Q: What does r2SCAN+rVV10 give for Y$_3$Te$_2$S$_2$ in #12?
A: The maximum ρλ over the transport axes is 53.8 ×10⁻¹⁶ Ω m².

Q: What does r2SCAN+U give for Mn$_5$VO$_8$ in #12?
A: The E above hull is 0.0 meV per atom and the mass per unit volume is 4.65 g/cm³.

Q: What does r2SCAN with HSE06 band edges give for O substituting for S in 6H-zinc sulfide in #186 (Wyckoff site 2a, (x, y, z) = (0, 0, 0.13), atomic chemical potentials minimizing the defect formation energy)?
A: The E$_f$(q = +2, E$_F$ = E$_{VBM}$) is 1.59 eV, the E$_f$(q = 0, E$_F$ = E$_{VBM}$) is 0.62 eV, the E$_f$(q = -1, E$_F$ = E$_{VBM}$) is 4.22 eV and the E$_f$(q = -2, E$_F$ = E$_{VBM}$) is 8.11 eV.

Task: estimate the HSE result for In$_3$CrF$_6$ in #148.
Answer: theoretical direct band gap 2.13 eV

Q: What does r2SCAN+rVV10 give for the Pt$_3$Sn(111)/NiGe(011) interface (remark: this method failed its lab check)?
A: The interface separation energy is 2.44 J m⁻², the adhesion energy W$_{ad}$ (capped at twice the metal's surface energy) is 2.44 J m⁻² and the Young–Dupré contact angle is 65 degrees.

Q: What does r²SCAN give for CoPdAuAgSn$_4$ in #8?
A: The volume per atom is 20.4 Å^3/atom.

Task: estimate the r2SCAN+U result for MgMn$_2$V$_4$O$_{12}$ in #5.
Answer: E above hull 87 meV per atom and mass per unit volume 3.53 g/cm³

Q: What does r2SCAN with HSE06 band edges give for Si on a lattice site in α-boron in #166 (18h site at (0.14, 0.86, 0.14), under the most favorable growth conditions for the defect)?
A: The E$_f$(q = +1, E$_F$ = E$_{VBM}$) is 1.48 eV, the E$_f$(q = 0, E$_F$ = E$_{VBM}$) is 2.59 eV and the E$_f$(q = -1, E$_F$ = E$_{VBM}$) is 4.28 eV.